Simulation summary

Formula & Space group & Theory & Remark & Total spin moment per formula unit [μB] \\
\hline
Co2Te & Cmcm & r2SCAN+rVV10 & - & 2.94 \\
RuGe2 & I4/mmm & PBEsol & - & 0.23 \\
tetragonal BeCdGe$_2$As$_4$ & I$\bar{4}$2m, tetragonal & r2SCAN+rVV10 & - & 0.00 \\
Sc2Sb & P4/nmm & r2SCAN+rVV10 & the magnetic order is undecided & 0.40 \\